At the r²SCAN level, trigonal LiMg<sub>2</sub>Te<sub>3</sub>Tl (P3m1) shows a volume of the unit cell (Z = 1) of 224.4 Å³. According to r²SCAN, rhombohedral NdScTe<sub>2</sub> (R-3m) has a conventional cell volume (hexagonal axes, Z = 3) of 344.3 Å³. At the MACE-MPA-0 (machine-learned potential) level, TaMoN (P4/nmm) shows a unit-cell volume of 73.50 Å³, a number of atoms in the cell of 6 and a volume per atom of 12.25 Å³. At the r2SCAN+rVV10 level, monoclinic BaCl<sub>4</sub>CuRb (P2<sub>1</sub>/m) shows a conventional cell volume of 389.8 Å³, a number of atoms in the cell of 14 and a volume per atom of 27.84 Å³. At the SevenNet-0 (machine-learned potential) level, rhombohedral Ba<sub>3</sub>LaO<sub>12</sub>Ta<sub>3</sub> (R3m) shows a cell volume V (hexagonal axes, Z = 3) of 820.3 Å³. According to GGA-PBEsol, Pb5BeS3Se3 (P3m1) has a unit cell volume (12 atoms) of 366.2 Å³. According to r2SCAN+rVV10, monoclinic Br<sub>2</sub>HgIK (P2<sub>1</sub>/m) has a cell volume of 356.5 Å³ and a number of formula units Z of 2. According to PET-MAD-S 1.6 (machine-learned potential), hexagonal BiTh (P6<sub>3</sub>/mmc) has a volume of the unit cell of 141.6 Å³, a number of formula units Z of 2 and a volume per atom of 35.40 Å³. According to PET-OMAD-S (machine-learned potential), tetragonal GeSc<sub>2</sub>Te<sub>4</sub> (I-4m2) has a cell volume (Z = 2) of 391.8 Å³. At the SevenNet-l3i5 (machine-learned potential) level, orthorhombic FeV<sub>11</sub> (Immm) shows a cell volume (Z = 2) of 318.2 Å³ and a volume per atom of 13.26 Å³. According to PET-OMat-S (machine-learned potential), tetragonal Cu<sub>2</sub>NbTi<sub>3</sub> (P4/mmm) has a volume of the conventional unit cell (Z = 1) of 93.59 Å³ and a volume per atom of 15.60 Å³. At the r2SCAN-L level, Hf3C2O (P-3m1) shows a unit-cell volume of 74.06 Å³ and a number of formula units Z of 1. At the GGA-PBEsol level, trigonal In<sub>9</sub>La<sub>2</sub>Sc (P-3m1) shows a conventional cell volume (12 atoms) of 297.7 Å³. At the HSE level, orthorhombic Cd<sub>2</sub>Mg<sub>2</sub>S<sub>3</sub>Se (Imm2) shows a unit cell volume of 315.6 Å³ and a number of formula units Z of 2. At the SOGGA level, rhombohedral Bi<sub>2</sub>CaCu<sub>4</sub> (R-3m) shows a volume of the conventional unit cell (hexagonal axes) of 394.9 Å³ and a number of atoms in the cell of 21. According to GGA-PBEsol, TaO2 (Pa-3) has a volume of the conventional unit cell of 127.3 Å³ and a number of atoms in the cell of 12.